First-principles data

Task: estimate the r2SCAN result for Ca₃RhIn₃Sn₂ (P6̄2m, #189).
Answer: spectral position of the reflectivity minimum 440 nm and reflectance at the dip 45 %

Q: What does r2SCAN give for LaCu2GeN (Cmcm)?
A: The spectral position of the reflectivity minimum is 550 nm and the reflectance at the dip is 30 %.